PBE0 predicts that Sr<sub>5</sub>Nb<sub>4</sub>O<sub>15</sub> in P-3c1 has a unit cell volume of 636.0 Å³, a number of atoms in the cell of 48 and a volume per atom of 13.25 Å³.
r2SCAN gives ZnSn<sub>3</sub>Nb<sub>2</sub>O<sub>9</sub> in Cm a unit cell volume (Z = 2) of 431.7 Å³.
RPBE predicts that Ba<sub>4</sub>AlSn<sub>3</sub> in Pmm2 has a unit cell volume of 329.8 Å³, a number of formula units Z of 1 and a volume per atom of 41.23 Å³.
LDA predicts that TiHfC<sub>2</sub> in R-3m has a unit cell volume (hexagonal axes) of 130.5 Å³, a number of formula units Z of 3 and a volume per atom of 10.88 Å³.
PET-MAD-S 1.6 (machine-learned potential) predicts that HfMo<sub>3</sub> in Immm has a unit cell volume of 134.9 Å³, a number of atoms in the cell of 8 and a volume per atom of 16.87 Å³.
HSE06+D3 gives berndtite (SnS<sub>2</sub>) in P-3m1 a unit cell volume (Z = 1) of 65.37 Å³.
r²SCAN+rVV10 gives Li<sub>2</sub>SnSe<sub>3</sub> in P6<sub>3</sub>22 a unit cell volume of 241.4 Å³ and a number of formula units Z of 2.
r2SCAN gives PbZnSSe in P4/mmm a unit cell volume (Z = 1) of 92.40 Å³.
r2SCAN gives NiPt4Al5 in P3m1 a unit cell volume of 146.9 Å³, a number of atoms in the cell of 10 and a volume per atom of 14.69 Å³.
r2SCAN gives Ba3Sr3SnPb2Ge3 in C2 a unit cell volume of 838.8 Å³ and a number of formula units Z of 2.
MACE-MPA-0 (machine-learned potential) predicts that Ca<sub>2</sub>MnS<sub>3</sub> in P-3m1 (remark: not the ground state) has a unit cell volume of 128.6 Å³ and a number of formula units Z of 1.
N12 predicts that MgHf<sub>2</sub>Au<sub>3</sub> in P4/mmm has a unit cell volume of 110.1 Å³ and a number of formula units Z of 1.
PET-OMat-S (machine-learned potential) gives zinc-blende InN a unit cell volume of 128.8 Å³ and a number of atoms in the cell of 8.
PET-MAD-S 1.6 (machine-learned potential) gives RhCu2Al3 in P-3m1 a unit cell volume of 77.75 Å³, a number of atoms in the cell of 6 and a volume per atom of 12.96 Å³.
MACE-MPA-0 (machine-learned potential) gives NbV<sub>3</sub>O<sub>10</sub> in Pm (remark: doubtful: it relaxed to a cell whose proportions differ from the given one's by over 8%) a unit cell volume (Z = 1) of 227.1 Å³.
PBEsol predicts that CdZnS<sub>2</sub> in P3m1 has a unit cell volume of 87.28 Å³, a number of formula units Z of 1 and a volume per atom of 21.82 Å³.
r2SCAN predicts that AgSe in F-43m has a unit cell volume of 205.9 Å³ and a number of formula units Z of 4.
r2SCAN predicts that V4W3 in I4/mmm has a unit cell volume of 200.8 Å³, a number of atoms in the cell of 14 and a volume per atom of 14.34 Å³.
revPBE gives SnGe<sub>4</sub>Si in C2 a unit cell volume (24 atoms) of 557.6 Å³.
r2SCAN gives SrNi2In in R3m a unit cell volume (hexagonal axes, 12 atoms) of 261.4 Å³.
r2SCAN gives BaSn2 in P-3m1 a unit cell volume of 107.8 Å³ and a number of formula units Z of 1.
SevenNet-0 (machine-learned potential) predicts that CsKBiF<sub>6</sub> in P3m1 has a unit cell volume (Z = 1) of 184.0 Å³.
PBEsol predicts that TiCoGe in P6<sub>3</sub>/mmc has a unit cell volume (6 atoms) of 77.88 Å³.
r²SCAN+rVV10 predicts that Cs4KBiTaO3 in Cmc21 has a unit cell volume of 1522 Å³ and a number of atoms in the cell of 40.